Computed values

crystal & symmetry & theory & ħω_p (minimum over directions) [eV] & maximum directional plasma frequency ωp,max [eV] & √⟨v_F²⟩ [10⁵ m/s] & product of bulk resistivity and electron mean free path [10⁻¹⁶ Ω m²] & (ρλ)_min (best transport axis) [10⁻¹⁶ Ω m²] & resistivity–mean free path product along the least favorable axis [10⁻¹⁶ Ω m²] \\
\hline
cubic BaPdP & #198 & r2SCAN meta-GGA & 1.53 & 1.53 & 2.72 & 62.5 & 62.5 & 62.5 \\